According to r²SCAN+rVV10 with HSE06 band edges, F-43m AlAs(110) on Fm-3m AgCl(100) has a barrier height for holes going from the film to the substrate of 1.66 eV and a barrier height for electrons going from the substrate to the film of 1.29 eV. According to r²SCAN+rVV10 with HSE06 band edges, a BaTe2(112)/AgScSe2(10-10) junction has a barrier height for holes going from the film to the substrate of 0.11 eV and a barrier height for electrons going from the substrate to the film of -0.16 eV. According to r²SCAN+rVV10 with HSE06 band edges, a ScAuSn(110)/CuInS2(110) junction has a barrier height for holes going from the film to the substrate of 1.08 eV and a barrier height for electrons going from the substrate to the film of 0.0470 eV. At the r²SCAN+rVV10 with HSE06 band edges level, I4mm Pb2ZrTiO6(110) [perovskite (100)] on R-3m Cs2O(10-14) shows a barrier height for holes going from the film to the substrate of -0.29 eV. At the r²SCAN+rVV10 with HSE06 band edges level, a ZnSiO3(100)/Ge4As2Te7(0001) junction shows a barrier height for holes going from the film to the substrate of -2.61 eV and a barrier height for electrons going from the substrate to the film of 2.78 eV. At the r²SCAN+rVV10 with HSE06 band edges level, Cmc21 Si2N2O(100) on F-43m ZnTe(110) shows a barrier height for holes going from the film to the substrate of -1.89 eV and a barrier height for electrons going from the substrate to the film of 2.73 eV. According to r²SCAN+rVV10 with HSE06 band edges, P63/mmc InGaO3(0001) on P63/mmc MoS2(0001) has a barrier height for holes going from the film to the substrate of -3.79 eV and a barrier height for electrons going from the substrate to the film of -1.94 eV. According to r²SCAN+rVV10 with HSE06 band edges, Fm-3m KCl(100) on P42/mnm MgF2(110) has a barrier height for holes going from the film to the substrate of 3.41 eV and a barrier height for electrons going from the substrate to the film of 0.369 eV. According to r²SCAN+rVV10 with HSE06 band edges, a CsH(100)/CuGaS2(110) junction has a barrier height for holes going from the film to the substrate of 0.964 eV and a barrier height for electrons going from the substrate to the film of 2.00 eV. According to r²SCAN+rVV10 with HSE06 band edges, a GaAs(110)/Si(100) junction, lattice match 4 has a barrier height for holes going from the film to the substrate of -0.136 eV and a barrier height for electrons going from the substrate to the film of 0.0543 eV. Experimentally, the interface of Si with GaAs has a valence band offset of 0.05 eV (in size, (110) face, amorphous Si on GaAs(110), photoemission) and a conduction band offset of 0.19 eV (in size, (110) face, amorphous Si on GaAs(110), photoemission). At the r²SCAN+rVV10 with HSE06 band edges level, a ZnTe(111)B/Ag2BaSnSe4(010) junction shows a barrier height for holes going from the film to the substrate of 0.369 eV and a barrier height for electrons going from the substrate to the film of 1.53 eV. At the r²SCAN+rVV10 with HSE06 band edges level, a LiTa3O8(110)/K2Se3(100) junction shows a barrier height for holes going from the film to the substrate of -2.83 eV and a barrier height for electrons going from the substrate to the film of 0.59 eV. At the hybrid DFT (HSE06) level, a ZnSnP2(101)/ZnGeP2(101) junction (remark: not checked against measurements) shows a barrier height for holes going from the film to the substrate of 0.07 eV and a barrier height for electrons going from the substrate to the film of -0.07 eV. At the r²SCAN+rVV10 with HSE06 band edges level, a CuGaSe2(110)/SiGe(110) junction (remark: not checked against measurements) shows a barrier height for holes going from the film to the substrate of -0.73 eV. At the r²SCAN+rVV10 with HSE06 band edges level, a ZnTe(110)/PbSe(110) junction, lattice match 3 shows a barrier height for holes going from the film to the substrate of -0.267 eV and a barrier height for electrons going from the substrate to the film of 1.46 eV. At the r²SCAN+rVV10 with HSE06 band edges level, a hexagonal Si3N4(0001)/CeO2(111) junction shows a barrier height for holes going from the film to the substrate of 1.92 eV and a barrier height for electrons going from the substrate to the film of 4.23 eV. At the r²SCAN+rVV10 with HSE06 band edges level, a BeS(110)/Na3As(0001) junction shows a barrier height for holes going from the film to the substrate of -3.69 eV and a barrier height for electrons going from the substrate to the film of -0.330 eV. At the r²SCAN+rVV10 with HSE06 band edges level, a La2Zr2O7(110)/BaF2(110) junction shows a barrier height for holes going from the film to the substrate of 2.52 eV and a barrier height for electrons going from the substrate to the film of -0.77 eV. At the r²SCAN+rVV10 with HSE06 band edges level, P-3m1 Tm2O2S(0001) on Fm-3m ZrO2(111) (remark: 4f levels left out) shows a barrier height for holes going from the film to the substrate of 0.99 eV and a barrier height for electrons going from the substrate to the film of 0.13 eV. At the r²SCAN+rVV10 with HSE06 band edges level, a GaP(111)B/rhombohedral InSe(0001) junction shows a barrier height for holes going from the film to the substrate of -0.62 eV and a barrier height for electrons going from the substrate to the film of 0.47 eV. At the hybrid DFT (HSE06) level, a CuInTe2(110)/AlSb(110) junction shows a barrier height for holes going from the film to the substrate of 0.01 eV. According to r²SCAN+rVV10 with HSE06 band edges, 4H SiC(11-20) on Cmcm InPO4(011) has a barrier height for holes going from the film to the substrate of 1.90 eV and a barrier height for electrons going from the substrate to the film of 0.52 eV. At the r²SCAN+rVV10 with HSE06 band edges level, a ScF3(100)/Cu2HgGeS4(001) junction shows a barrier height for holes going from the film to the substrate of -6.45 eV and a barrier height for electrons going from the substrate to the film of 1.26 eV. According to r²SCAN+rVV10 with HSE06 band edges, a Mg3Nb6O11(11-20)/HfSe3(001) junction has a barrier height for holes going from the film to the substrate of 0.38 eV and a barrier height for electrons going from the substrate to the film of 0.74 eV. According to r²SCAN+rVV10 with HSE06 band edges, F-43m GaN(110) on R-3c LaAlO3(10-14) has a barrier height for holes going from the film to the substrate of 1.80 eV and a barrier height for electrons going from the substrate to the film of -0.44 eV. According to r²SCAN+rVV10 with HSE06 band edges, a CoCr2O4(111)/WSe2(0001) junction has a barrier height for holes going from the film to the substrate of -1.07 eV and a barrier height for electrons going from the substrate to the film of 1.37 eV. At the r²SCAN+rVV10 with HSE06 band edges level, a B4C(010)/SiO2(110) (I-42d) junction shows a barrier height for holes going from the film to the substrate of 3.37 eV and a barrier height for electrons going from the substrate to the film of -0.68 eV. At the r²SCAN+rVV10 with HSE06 band edges level, Ia-3 Sc2O3(100) on Pm-3m Mg3NF3(100) shows a barrier height for holes going from the film to the substrate of -1.48 eV and a barrier height for electrons going from the substrate to the film of -1.27 eV. According to r²SCAN+rVV10 with HSE06 band edges, a NaI(100)/CaMg2Sb2(10-11) junction has a barrier height for holes going from the film to the substrate of -2.76 eV and a barrier height for electrons going from the substrate to the film of 0.534 eV. According to r²SCAN+rVV10 with HSE06 band edges, a CdF2(110)/CdP2(100) junction has a barrier height for holes going from the film to the substrate of -4.09 eV and a barrier height for electrons going from the substrate to the film of -0.98 eV. At the r²SCAN+rVV10 with HSE06 band edges level, R-3m KTbS2(10-14) on P63mc BeO(10-10) (remark: 4f levels left out) shows a barrier height for holes going from the film to the substrate of 2.57 eV and a barrier height for electrons going from the substrate to the film of -3.88 eV. At the r²SCAN+rVV10 with HSE06 band edges level, P42/mbc SeO2(100) on Pnma SrCO3(100) shows a barrier height for holes going from the film to the substrate of -1.10 eV and a barrier height for electrons going from the substrate to the film of -2.48 eV.